r²SCAN predicts that TbAgGa2 (space group Cmcm) has a unit cell volume of 309.4 Å³ and a number of atoms in the cell of 16.
LDA predicts that CrAs2 (space group P-6m2) has a volume of the conventional unit cell of 48.85 Å³ and a number of formula units Z of 1.
r²SCAN gives Sc5O (space group C2/c) a cell volume of 489.1 Å³ and a number of formula units Z of 4.
r2SCAN+rVV10 predicts that Rb2GeBr4 (space group I4/mmm) has a cell volume V (Z = 2) of 499.2 Å³.